We ran r2SCAN on Ta3Cr2Ru in P4/mmm and found that its bulk modulus is 239 GPa.